HfRhCa2O6 in P2_1/c, No. 14 by r2SCAN → unscreened plasma frequency 0.30 eV, RMS Fermi velocity 0.63 ×10⁵ m/s, figure of merit ρ_0λ 386 ×10⁻¹⁶ Ω m², lowest Drude plasma frequency 0.25 eV, ħω_p (max) 0.33 eV, resistivity scaling figure of merit ρλ for the best axis 335 ×10⁻¹⁶ Ω m²
BiRhGeO6 in P-31c by r2SCAN → Ge-site V_zz 1.39 ×10²¹ V/m², asymmetry parameter of the electric field gradient at Ge 0.00, Ge NQCC (absolute value) 6.59 MHz, highest ν_NQR(Ge) 1.10 MHz, O-site V_zz -8.67 ×10²¹ V/m², asymmetry parameter of the electric field gradient at O 0.40
SnNiCoSc in F-43m, No. 216 by r2SCAN + SOC → μ_orb of Sc (spins ∥ a) -0.004 μ_B, μ_orb of Co (spins ∥ a) 0.054 μ_B, μ_orb of Ni (spins ∥ a) 0.030 μ_B
Al2O3 with a largely disordered BeTi metal gate, with 2 O/nm² at the interface by r2SCAN (remark: a learned potential made the glass; this method failed its lab check) → eWF 3.687 eV